Q: What does optB88-vdW give for ScZr3Cu4(110) surface (No. 123) (6.8 Å film)?
A: The density of electronic states g(E) within roughly 0.2 eV on either side of the Fermi level is 1.087 states/eV per atom.

Task: estimate the r2SCAN result for Ru4CuAl5 (P4/mmm).
Answer: density of electronic states g(E) within roughly 0.2 eV on either side of the Fermi level 0.576 states/eV per atom

Q: What does rev-vdW-DF2 give for WVSe4 (No. 35) (on the lattice of WMoSe4)?
A: The density of electronic states g(E) within roughly 0.2 eV on either side of the Fermi level is 0.618 states/eV per atom.

Task: estimate the r2SCAN result for Mg2CoSn (No. 194) (+0.5% biaxial strain in the (0001) plane).
Answer: density of electronic states g(E) within roughly 0.2 eV on either side of the Fermi level 0.573 states/eV per atom, E(ε) − E(0) 0.762 meV per atom and average in-plane normal stress (+ tensile, − compressive) 1.113 GPa